## TiSiC2 (R3m), -1% strain applied along the [0001] axis
WC results
strain energy E_s: 1.205 meV atom⁻¹
uniaxial tensile stress (negative in compression): -3.285 GPa

## Bi2O3 (P-421c), +0.5% uniaxial strain along [110]
r²SCAN results
strain energy E_s: 0.016 meV atom⁻¹
uniaxial tensile stress (negative in compression): 0.376 GPa

## copper(II) molybdate-III (P-1), +2% (001) biaxial strain, out-of-plane dimension fixed
MACE-MPA-0 (machine-learned potential) results
strain energy E_s: 6.506 meV atom⁻¹
mean in-plane stress (negative in compression): 4.190 GPa

## In5AlAs3Bi3 (P3m1), -3% uniaxial strain along [11-20], other dimensions held
PET-OMat-S+D3(BJ) (machine-learned potential) results
strain energy E_s: 6.375 meV atom⁻¹
uniaxial tensile stress (negative in compression): -2.140 GPa

## Nb3W4Mo (P4/mmm), -1% strain applied along the [110] axis
PET-OMat-S (machine-learned potential) results
strain energy E_s: 1.055 meV atom⁻¹
uniaxial tensile stress (negative in compression): -1.997 GPa

## laitakarite (Bi4Se3) (R-3m), -1.5% uniaxial strain along [1-100]
MACE-MPA-0+D3(BJ) (machine-learned potential) results
strain energy E_s: 0.698 meV atom⁻¹
uniaxial tensile stress (negative in compression): -0.479 GPa

## orthorhombic strontium zirconium oxide (Pnma), +1% equibiaxial strain in (100)
GGA-PBEsol results
strain energy E_s: 2.463 meV atom⁻¹
mean in-plane stress (negative in compression): 2.852 GPa

## SnGeSi (P3m1), +2% (0001) biaxial strain, out-of-plane dimension fixed
SevenNet-l3i5 (machine-learned potential) results
strain energy E_s: 8.208 meV atom⁻¹
mean in-plane stress (negative in compression): 2.411 GPa